Calculated properties

At the DFT (r2SCAN) level, Pt3 Zn4 (R-3m, rhombohedral) shows a volume of the unit cell (hexagonal axes, 21 atoms) of 322.1 Å³.
At the DFT (r2SCAN) level, Cu1 Mn1 S4 Tl2 (Fddd, orthorhombic) shows a volume of the unit cell of 1553 Å³ and a number of atoms in the cell of 64.